Calculations on orthorhombic BaCuP2 in Cmcm, orthorhombic with r2SCAN meta-GGA yield a ρλ along the worst axis of 300 ×10⁻¹⁶ Ω m².
Calculations on monoclinic Sr2Pd6P in C2/m, monoclinic with r2SCAN meta-GGA yield a ρλ along the worst axis of 24.4 ×10⁻¹⁶ Ω m².
With r2SCAN meta-GGA, we obtain for orthorhombic LaPt3Ge in Cmcm, orthorhombic a ρλ along the worst axis of 30.7 ×10⁻¹⁶ Ω m².
Calculations on monoclinic La3Pd7Ga4 in C2/m, monoclinic with r2SCAN meta-GGA yield a ρλ along the worst axis of 32.2 ×10⁻¹⁶ Ω m².
With r2SCAN meta-GGA, we obtain for tetragonal LaNi4Sb2 in P4_2/mnm, tetragonal a ρλ along the worst axis of 17.3 ×10⁻¹⁶ Ω m².
With r2SCAN meta-GGA, we obtain for tetragonal MgPd6Ag2 in P4_2/mnm, tetragonal a ρλ along the worst axis of 13.0 ×10⁻¹⁶ Ω m².
Calculations on Mg4PdAg in P4/mmm with r2SCAN meta-GGA yield a ρλ along the worst axis of 17.2 ×10⁻¹⁶ Ω m².
Calculations on tetragonal La2YMgO in P4/mmm, tetragonal with r²SCAN+rVV10 yield a ρλ along the worst axis of 14.6 ×10⁻¹⁶ Ω m².
With r2SCAN meta-GGA, we obtain for tetragonal AgAuGa4 in P4/mmm, tetragonal a ρλ along the worst axis of 11.2 ×10⁻¹⁶ Ω m².
With r2SCAN meta-GGA, we obtain for HfIr4Sn6 in I-42m a ρλ along the worst axis of 36.2 ×10⁻¹⁶ Ω m².
With r²SCAN+rVV10, we obtain for rhombohedral SrHfBi2 in R-3m, rhombohedral a ρλ along the worst axis of 86.8 ×10⁻¹⁶ Ω m².
Calculations on monoclinic Sr8PtIn2 in C2/m, monoclinic with r2SCAN meta-GGA yield a ρλ along the worst axis of 56.1 ×10⁻¹⁶ Ω m² and a current spin polarisation P of 7 %.
Calculations on LaNi5Cu7 in Imm2 with r2SCAN meta-GGA yield a ρλ along the worst axis of 16.2 ×10⁻¹⁶ Ω m².
Calculations on triclinic Ni8SnAs2 in P-1, triclinic with r2SCAN meta-GGA yield a ρλ along the worst axis of 23.3 ×10⁻¹⁶ Ω m².
With r2SCAN meta-GGA, we obtain for triclinic AgAu4Zn7 in P-1, triclinic a ρλ along the worst axis of 17.3 ×10⁻¹⁶ Ω m².
With r2SCAN meta-GGA, we obtain for monoclinic Ti4Mo2Al3C3 in C2/c, monoclinic a ρλ along the worst axis of 52.5 ×10⁻¹⁶ Ω m².
With r²SCAN+rVV10, we obtain for rhombohedral Ti5P2Te4 in R-3m, rhombohedral a ρλ along the worst axis of 148 ×10⁻¹⁶ Ω m².
With r2SCAN meta-GGA, we obtain for Ba2Pd2Au15 in R-3m a ρλ along the worst axis of 22.4 ×10⁻¹⁶ Ω m².
Calculations on hexagonal Zr4AuAlN2 in P-6m2, hexagonal with r2SCAN meta-GGA yield a ρλ along the worst axis of 43.4 ×10⁻¹⁶ Ω m².
With r2SCAN meta-GGA, we obtain for orthorhombic Ca3CuAl4 in Pmmn, orthorhombic a ρλ along the worst axis of 136 ×10⁻¹⁶ Ω m².
With r2SCAN meta-GGA, we obtain for Sr2Ag3Ge in Pmm2 a ρλ along the worst axis of 25.0 ×10⁻¹⁶ Ω m².
With r²SCAN+rVV10, we obtain for Sr8Ag2N in C2/m a ρλ along the worst axis of 71.6 ×10⁻¹⁶ Ω m² and a current spin polarisation P of -18 %.
With r2SCAN meta-GGA, we obtain for hexagonal Mn3ZnC2 in P6_3/mmc, hexagonal a ρλ along the worst axis of 22.6 ×10⁻¹⁶ Ω m² and a current spin polarisation P of 36 %.
With r2SCAN meta-GGA, we obtain for Y2IrSi3 in Fmmm a ρλ along the worst axis of 40.1 ×10⁻¹⁶ Ω m².
With r2SCAN meta-GGA, we obtain for rhombohedral YCo3 in R-3m, rhombohedral a ρλ along the worst axis of 17.7 ×10⁻¹⁶ Ω m² and a current spin polarisation P of 55 %.
With r2SCAN meta-GGA, we obtain for Ti5Mn7 in P-3m1 a ρλ along the worst axis of 24.6 ×10⁻¹⁶ Ω m² and a current spin polarisation P of 43 %.
Calculations on orthorhombic Sc2Ni3 in Immm, orthorhombic with r2SCAN meta-GGA yield a ρλ along the worst axis of 15.4 ×10⁻¹⁶ Ω m².
Calculations on orthorhombic Sr2GaSnS5 in Cmc2_1, orthorhombic with r2SCAN meta-GGA yield a ρλ along the worst axis of 74.5 ×10⁻¹⁶ Ω m².
Calculations on orthorhombic Ti3Ni2Si3 in Cmcm, orthorhombic with r2SCAN meta-GGA yield a ρλ along the worst axis of 22.2 ×10⁻¹⁶ Ω m².
Calculations on La2Pt2Zn3 in C2/m with r2SCAN meta-GGA yield a ρλ along the worst axis of 32.3 ×10⁻¹⁶ Ω m².
Calculations on trigonal SrPt2CuSi2 in P-3m1, trigonal with r2SCAN meta-GGA yield a ρλ along the worst axis of 183 ×10⁻¹⁶ Ω m².
Calculations on rhombohedral SbAs in R-3m, rhombohedral with r²SCAN+rVV10 yield a ρλ along the worst axis of 103 ×10⁻¹⁶ Ω m².